BaRh2SnP (I4mm); r²SCAN; absorption of a small sphere in water (400 to 700 nm) 17 μm²/μm³; absorption of a small sphere in water (700 to 1350 nm) 6.7 μm²/μm³
Bi5Pt (No. 8); r2SCAN+rVV10; absorption of a small sphere in water (400 to 700 nm) 11 μm²/μm³; absorption of a small sphere in water (700 to 1350 nm) 3.0 μm²/μm³
Ga2Ho (No. 191); r²SCAN; absorption of a small sphere in water (400 to 700 nm) 13 μm²/μm³; absorption of a small sphere in water (700 to 1350 nm) 7.4 μm²/μm³
CaNiPtGe2 (I-4m2); r²SCAN; absorption of a small sphere in water (400 to 700 nm) 22 μm²/μm³; absorption of a small sphere in water (700 to 1350 nm) 7.8 μm²/μm³
HfY2P3 (No. 139); r²SCAN; absorption of a small sphere in water (400 to 700 nm) 12 μm²/μm³; absorption of a small sphere in water (700 to 1350 nm) 13 μm²/μm³
Ga2ZnAuCa (No. 44); r²SCAN; absorption of a small sphere in water (400 to 700 nm) 17 μm²/μm³; absorption of a small sphere in water (700 to 1350 nm) 6.0 μm²/μm³
Ag3Pd (No. 221); r²SCAN; absorption of a small sphere in water (400 to 700 nm) 27 μm²/μm³; absorption of a small sphere in water (700 to 1350 nm) 5.3 μm²/μm³
NaTl-type CdLi; r²SCAN; absorption of a small sphere in water (400 to 700 nm) 38 μm²/μm³; absorption of a small sphere in water (700 to 1350 nm) 1.3 μm²/μm³